| formula | symmetry | case | theory | result |
|---|---|---|---|---|
| Rb3ReNCl5 | P1 | - | rev-vdW-DF2 | density 3.74 g/cm³; energy above competing phases 101 meV/atom |
| TbFe2B2 | I4/mmm | no spin | DFT (r2SCAN) | density 7.96 g/cm³; states at Fermi level 1.275 per eV per atom |
| Sr$_{2}$La$_{2}$O$_{5}$ | #63 | - | DFT (r2SCAN) | density 5.62 g/cm³; cohesive energy 6.16 eV/atom |
| ScNiC$_{2}$ | #129 | - | DFT (r2SCAN) | density 5.22 g/cm³; energy above competing phases 19 meV/atom; cohesive energy 6.35 eV/atom; states at Fermi level 0.42 per eV per atom |
| Ag3TaS4 | P-43m | - | r²SCAN+rVV10 | density 4.83 g/cm³; energy above competing phases 34 meV/atom; cohesive energy 4.28 eV/atom |
| LiHgCd$_{2}$ | #63 | - | DFT (r2SCAN) | density 9.14 g/cm³; energy above competing phases -10 meV/atom; cohesive energy 1.26 eV/atom; states at Fermi level 0.26 per eV per atom |
| SiI$_{2}$Cl | #12 | - | rev-vdW-DF2 | density 3.51 g/cm³; energy above competing phases 21 meV/atom |
| YCuZnP$_{2}$ | #156 | - | DFT (r2SCAN) | density 5.25 g/cm³; energy above competing phases -30 meV/atom; cohesive energy 4.17 eV/atom |
| HfOS | #129 | - | DFT (r2SCAN) | density 9.30 g/cm³; energy above competing phases 56 meV/atom; cohesive energy 6.80 eV/atom |
| Na$_{3}$LuSnO$_{5}$ | #12 | - | DFT (r2SCAN) | density 5.95 g/cm³; energy above competing phases 41 meV/atom; cohesive energy 4.84 eV/atom |
| CsKCdO$_{2}$ | #14 | - | DFT (r2SCAN) | density 4.95 g/cm³; energy above competing phases -3 meV/atom; cohesive energy 2.93 eV/atom |
| Lu3CuZn2In3 | P-62m | - | DFT (r2SCAN) | density 9.55 g/cm³; cohesive energy 3.48 eV/atom; states at Fermi level 0.36 per eV per atom |